1. tetragonal LaCoSiP (P4/nmm, No. 129): PET-OMat-S (machine-learned potential) cell volume (8 atoms) 150.6 Å³
2. cubic TiOSe (F-43m, No. 216): PBE cell volume (12 atoms) 189.1 Å³
3. tetragonal RuRh2Pt (I-4m2, No. 119): mBEEF unit cell volume (Z = 2) 109.2 Å³
4. orthorhombic BaAgO2 (Cmmm, No. 65): r2SCAN unit-cell volume (8 atoms) 134.0 Å³, volume per atom 16.74 Å³
5. orthorhombic Hf3SiO8 (Pmm2, No. 25): PET-MAD-S 1.6 (machine-learned potential) volume of the unit cell 129.9 Å³, number of atoms in the cell 12
6. tetragonal SrTiO3 (I4/mcm, No. 140): r2SCAN cell volume V 239.7 Å³, number of formula units Z 4
7. orthorhombic LaYCu10 (Pmmm, No. 47): r2SCAN unit cell volume (Z = 1) 180.4 Å³, volume per atom 15.03 Å³
8. orthorhombic TaMoCo2 (Cmmm, No. 65): PET-OMAD-S (machine-learned potential) unit cell volume 104.6 Å³, number of formula units Z 2, volume per atom 13.07 Å³
9. tetragonal Pb4S2SeTe (P4mm, No. 99): PBEsol cell volume 228.6 Å³, number of formula units Z 1
10. monoclinic SrMgAg2In2 (C2/m, No. 12): HSE06 volume of the conventional unit cell 303.9 Å³, number of formula units Z 2
11. tetragonal spinel CoMn2O4: r²SCAN+U volume of the conventional unit cell (28 atoms) 305.2 Å³
12. monoclinic Al2Ge2O7 (C2/m, No. 12): r2SCAN volume of the conventional unit cell 234.8 Å³, number of atoms in the cell 22
13. triclinic AlCrGeSe5 (P-1, No. 2): r²SCAN+rVV10 volume of the conventional unit cell (Z = 4) 815.4 Å³
14. tetragonal Ba2ZrTiO6 (P4/mmm, No. 123): PBE+U conventional cell volume 142.7 Å³, number of formula units Z 1
15. rhombohedral Hg6ZnSeTe6 (R3m, No. 160): PET-OMAD-S (machine-learned potential) volume of the unit cell (hexagonal axes) 1380 Å³, number of formula units Z 3, volume per atom 32.87 Å³
16. Ba2LaBiO6 (C2/m): HSE06 cell volume V (Z = 2) 337.4 Å³, volume per atom 16.87 Å³